r²SCAN+rVV10 run on K2SrThSe4 (P2/m) finished: energy above the hull (EAH) = 10 meV/atom, E_coh per atom = 4.59 eV atom⁻¹, theoretical density = 4.69 g/cm3, formation enthalpy with spin-orbit coupling = -1.975 eV atom⁻¹
r2SCAN run on huntite-type TmAl₃(BO₃)₄ (remark: 4f levels left out) finished: energy above the hull (EAH) = 0.0 meV/atom, theoretical density = 4.53 g/cm3
r²SCAN+rVV10 run on CaAg₂HgCl₆ (R3) finished: energy above the hull (EAH) = 36 meV/atom, E_coh per atom = 3.05 eV atom⁻¹, theoretical density = 4.51 g/cm3, formation enthalpy with spin-orbit coupling = -1.323 eV atom⁻¹
r²SCAN+rVV10 run on C₇H₇BrO (P2₁) finished: energy above the hull (EAH) = 193 meV/atom, E_coh per atom = 4.81 eV atom⁻¹, theoretical density = 1.85 g/cm3
r²SCAN+U run on Ba₂Cu₂FeF₁₁ (P3₂) finished: energy above the hull (EAH) = 2 meV/atom, theoretical density = 4.96 g/cm3
r²SCAN+rVV10 run on Cs₃Ce₂AcS₆ (C2/m) finished: energy above the hull (EAH) = 5 meV/atom, E_coh per atom = 4.92 eV atom⁻¹, theoretical density = 4.67 g/cm3, formation enthalpy with spin-orbit coupling = -2.145 eV atom⁻¹
r²SCAN+rVV10 run on FrAmCl6 (R-3m) finished: energy above the hull (EAH) = 89 meV/atom, theoretical density = 4.39 g/cm3, formation enthalpy with spin-orbit coupling = -1.842 eV atom⁻¹
r²SCAN+rVV10 run on Rb₂CaGeI₆ (Fm-3m) finished: energy above the hull (EAH) = 80 meV/atom, E_coh per atom = 2.94 eV atom⁻¹, theoretical density = 4.03 g/cm3, formation enthalpy with spin-orbit coupling = -1.260 eV atom⁻¹
r²SCAN+rVV10 run on Zn2In2S5 (P63mc) finished: energy above the hull (EAH) = 85 meV/atom, E_coh per atom = 3.45 eV atom⁻¹, theoretical density = 4.41 g/cm3
r2SCAN run on Cu₂CdGeSe₂S₂ (Fmm2) finished: energy above the hull (EAH) = 16 meV/atom, E_coh per atom = 3.43 eV atom⁻¹, theoretical density = 5.19 g/cm3
r²SCAN+rVV10 run on C₁₄H₁₅IO₄S (P-1) finished: energy above the hull (EAH) = 218 meV/atom, E_coh per atom = 4.76 eV atom⁻¹, theoretical density = 1.90 g/cm3, formation enthalpy with spin-orbit coupling = -0.218 eV atom⁻¹
r²SCAN+rVV10 run on CsAg₃Se₂ (C2/m) finished: energy above the hull (EAH) = 0.0 meV/atom, E_coh per atom = 3.15 eV atom⁻¹, theoretical density = 6.65 g/cm3
r2SCAN run on K₄CaSi₃O₉ (Ama2) finished: energy above the hull (EAH) = 0.0 meV/atom, E_coh per atom = 5.43 eV atom⁻¹, theoretical density = 2.83 g/cm3
r2SCAN run on MnPaTeS₂ (P2₁/m) finished: energy above the hull (EAH) = 69 meV/atom, E_coh per atom = 4.88 eV atom⁻¹, theoretical density = 6.62 g/cm3, formation enthalpy with spin-orbit coupling = -1.328 eV atom⁻¹
r²SCAN+rVV10 run on FrBrCl2 (R-3m) finished: energy above the hull (EAH) = 0.0 meV/atom, theoretical density = 4.68 g/cm3, formation enthalpy with spin-orbit coupling = -1.309 eV atom⁻¹
r2SCAN run on CaLa2Cu2O6 (I4/mmm) finished: energy above the hull (EAH) = 9 meV/atom, E_coh per atom = 5.71 eV atom⁻¹, theoretical density = 6.40 g/cm3
r²SCAN+rVV10 run on BaBiSe₃ (P2₁2₁2₁) finished: energy above the hull (EAH) = 0.0 meV/atom, E_coh per atom = 3.80 eV atom⁻¹, theoretical density = 6.40 g/cm3, formation enthalpy with spin-orbit coupling = -1.178 eV atom⁻¹
r2SCAN run on Rb₂CaV₂O₇ (P2₁/c) finished: energy above the hull (EAH) = 0.0 meV/atom, E_coh per atom = 5.47 eV atom⁻¹, theoretical density = 3.40 g/cm3
r2SCAN run on K3SnF7 (Cm) finished: energy above the hull (EAH) = 33 meV/atom, E_coh per atom = 4.03 eV atom⁻¹, theoretical density = 3.27 g/cm3, formation enthalpy with spin-orbit coupling = -2.942 eV atom⁻¹
r²SCAN+rVV10 run on CaGa2Cl8 (C2/c) finished: energy above the hull (EAH) = 0.0 meV/atom, E_coh per atom = 3.50 eV atom⁻¹, theoretical density = 2.58 g/cm3
r2SCAN run on PdAuTeO₆ (C2/c) finished: energy above the hull (EAH) = 55 meV/atom, E_coh per atom = 3.53 eV atom⁻¹, theoretical density = 7.76 g/cm3, formation enthalpy with spin-orbit coupling = -0.549 eV atom⁻¹
r2SCAN run on MgCd₂O₃ (Cc) finished: energy above the hull (EAH) = 108 meV/atom, E_coh per atom = 3.78 eV atom⁻¹, theoretical density = 5.63 g/cm3
r²SCAN+U run on MnTa₂O₆ (P-31m) finished: energy above the hull (EAH) = 63 meV/atom, theoretical density = 7.82 g/cm3, formation enthalpy with spin-orbit coupling = -2.936 eV atom⁻¹; vs experiment: MnTa2O6 (tantalite, Pbcn): density 8.1 g/cm³
r²SCAN+rVV10 run on C11H10MoNO4Pt (P-1) finished: energy above the hull (EAH) = 295 meV/atom, E_coh per atom = 5.13 eV atom⁻¹, theoretical density = 2.87 g/cm3, formation enthalpy with spin-orbit coupling = -0.258 eV atom⁻¹
r²SCAN+rVV10 run on CsRbGeSe₂S (C2/m) finished: energy above the hull (EAH) = 1 meV/atom, E_coh per atom = 3.44 eV atom⁻¹, theoretical density = 3.90 g/cm3
r²SCAN+rVV10 run on Rb2SnSe2S (P-1) finished: energy above the hull (EAH) = 0.0 meV/atom, E_coh per atom = 3.35 eV atom⁻¹, theoretical density = 3.84 g/cm3, formation enthalpy with spin-orbit coupling = -1.083 eV atom⁻¹
r²SCAN+rVV10 run on C12H8O14Sr2 (P-1) finished: energy above the hull (EAH) = 104 meV/atom, E_coh per atom = 5.48 eV atom⁻¹, theoretical density = 2.37 g/cm3
r²SCAN+rVV10 run on C₁₀H₈Br₄CdN₂ (P2₁/c) finished: energy above the hull (EAH) = 299 meV/atom, E_coh per atom = 4.62 eV atom⁻¹, theoretical density = 2.88 g/cm3
r²SCAN+rVV10 run on BaLaAgS₃ (Cmcm) finished: energy above the hull (EAH) = 0.0 meV/atom, E_coh per atom = 5.10 eV atom⁻¹, theoretical density = 5.14 g/cm3
r²SCAN+rVV10 run on Cs₃Al₂Sb₃ (P2₁/m) finished: energy above the hull (EAH) = 0.0 meV/atom, E_coh per atom = 2.85 eV atom⁻¹, theoretical density = 4.55 g/cm3, formation enthalpy with spin-orbit coupling = -0.575 eV atom⁻¹
r2SCAN run on KCu₂AsS₃ (P-1) finished: energy above the hull (EAH) = 12 meV/atom, E_coh per atom = 3.48 eV atom⁻¹, theoretical density = 3.88 g/cm3
r²SCAN+U run on SrFePuO5 (C2/c) finished: energy above the hull (EAH) = 74 meV/atom, theoretical density = 6.35 g/cm3, formation enthalpy with spin-orbit coupling = -2.799 eV atom⁻¹